Calculated properties

crystal & space group & system & functional & remark & result \\
\hline
polar orthorhombic HfO2 & Pca21 & Ti substitutional on Hf paired with a Sc substitutional on Hf (TiHf–ScHf) & hybrid DFT (HSE06) & some electrons of Sc_Hf–Ti_Hf(-6) may be the host's own; Sc_Hf–Ti_Hf(-6) may not be converged & M_tot (q = -6) 1 Bohr magnetons \\
(21-32)-oriented ThFeCo4 surface & P-6m2 & - & DFT (r2SCAN) & - & E_surf 1.99 J/m² \\
HgZnSeTe & P3m1 & - & DFT (PBEsol) & - & cell volume per atom 28.5 Å3/atom \\
Ca3MnNi8 & R3m & - & DFT (r2SCAN) & - & maximum ρλ over the transport axes 25.4 ×10⁻¹⁶ Ω m²; degree of transport spin polarisation 11 % \\
Y4CoCu3 & P4/mmm & - & r²SCAN+SOC & - & orbital magnetic moment of cobalt with spins along c 0.054 Bohr magnetons; orbital moment μL of Co for spins parallel to the a axis 0.056 Bohr magnetons \\
Rb2Mg5As4 & Cmcm & Cu substitutional on Mg (CuMg), site 8g at 0.14 0.37 0.25 & r²SCAN+rVV10 with HSE06 band edges & further charges may be stable & spectral width of the emission at room temperature (e⁻ capture, initial q = 0) 0.27 eV \\
GaO & P41212 & p-type transport & HSE06+SOC & The holes are so heavy that they may hop rather than move in bands, which the calculation assumes & peak τ-scaled power factor σS²/τ at room temperature 18 ×10¹⁰ W/(m K² s); peak τ-scaled power factor σS²/τ at 600 K 23 ×10¹⁰ W/(m K² s); peak τ-scaled power factor σS²/τ at 900 K 24 ×10¹⁰ W/(m K² s) \\
Y2ZnS4 & Pnma & electrons & HSE06+SOC & - & thermopower S with 1e+18 carriers/cm³ at 600 K -647 uV/K; thermopower S with 1e+19 carriers/cm³ at 600 K -450 uV/K; thermopower S with 1e+20 carriers/cm³ at 600 K -261 uV/K; thermopower S with 1e+21 carriers/cm³ at 600 K -95 uV/K \\